1. Sn3TeS8 (R-3m), holes in the valence band: HSE06 + spin-orbit coupling thermopower S with 1e+18 carriers/cm³ at 600 K 697 uV/K, thermopower S with 1e+19 carriers/cm³ at 600 K 499 uV/K, thermopower S with 1e+20 carriers/cm³ at 600 K 301 uV/K, thermopower S with 1e+21 carriers/cm³ at 600 K 106 uV/K
2. Ca11Si4O18S (I4/mmm), holes: r2SCAN + spin-orbit coupling thermopower S with 1e+18 carriers/cm³ at 600 K 724 uV/K, thermopower S with 1e+19 carriers/cm³ at 600 K 526 uV/K, thermopower S with 1e+20 carriers/cm³ at 600 K 328 uV/K, thermopower S with 1e+21 carriers/cm³ at 600 K 132 uV/K
3. Ag3Rh(PO4)2 (C2/m), electrons: r2SCAN + spin-orbit coupling thermopower S with 1e+18 carriers/cm³ at 600 K -637 uV/K, thermopower S with 1e+19 carriers/cm³ at 600 K -442 uV/K, thermopower S with 1e+20 carriers/cm³ at 600 K -271 uV/K, thermopower S with 1e+21 carriers/cm³ at 600 K -144 uV/K
4. GeAsTe3 (P-31m), electrons: HSE06 + spin-orbit coupling thermopower S with 1e+18 carriers/cm³ at 600 K -378 uV/K, thermopower S with 1e+19 carriers/cm³ at 600 K -225 uV/K, thermopower S with 1e+20 carriers/cm³ at 600 K -125 uV/K
5. Ga3Pb3Ge2SbO14 (P321), free carriers (electrons): r2SCAN + spin-orbit coupling thermopower S with 1e+18 carriers/cm³ at 600 K -510 uV/K, thermopower S with 1e+19 carriers/cm³ at 600 K -314 uV/K, thermopower S with 1e+20 carriers/cm³ at 600 K -136 uV/K
6. C10H16Ag2I4N4 (P-1), holes: HSE06 + spin-orbit coupling thermopower S with 1e+18 carriers/cm³ at 600 K 672 uV/K, thermopower S with 1e+19 carriers/cm³ at 600 K 474 uV/K, thermopower S with 1e+20 carriers/cm³ at 600 K 276 uV/K, thermopower S with 1e+21 carriers/cm³ at 600 K 79 uV/K
7. ULa6O12 (R-3), holes in the valence band: r2SCAN + spin-orbit coupling (remark: The holes are so heavy that they may hop rather than move in bands, which the calculation assumes) thermopower S with 1e+18 carriers/cm³ at 600 K 837 uV/K, thermopower S with 1e+19 carriers/cm³ at 600 K 639 uV/K, thermopower S with 1e+20 carriers/cm³ at 600 K 440 uV/K, thermopower S with 1e+21 carriers/cm³ at 600 K 239 uV/K
8. HgGeS (P3m1), free carriers (electrons): r2SCAN + spin-orbit coupling (remark: The undoped crystal's own electrons and holes change the coefficient by 10 μV/K or more up to 10¹⁹ per cm³ at 900 K, and the second set's often at heavier doping and lower temperature too. Those values hang on the gap, and on giving electrons and holes the same relaxation time. r2SCAN usually makes a gap too narrow. HSE06 gives these bands a gap of 0.94 eV) thermopower S with 1e+18 carriers/cm³ at 600 K -520 uV/K, thermopower S with 1e+19 carriers/cm³ at 600 K -327 uV/K, thermopower S with 1e+20 carriers/cm³ at 600 K -147 uV/K, thermopower S with 1e+21 carriers/cm³ at 600 K -55 uV/K